Calculated properties

Task: estimate the r2SCAN result for NaCaGeO₄H (P2₁).
Answer: conduction-band effective mass 0.45 m_e

Q: What does PBEsol give for β-NbBiO₄ (-0.5% biaxial strain in the (010) plane)?
A: The conduction-band effective mass is 0.95 m_e.

Q: What does r2SCAN+rVV10 give for CsCaInCl6 (P312)?
A: The conduction-band effective mass is 0.97 m_e.

Q: What does r2SCAN give for K2SiO2S (P-1)?
A: The conduction-band effective mass is 0.44 m_e.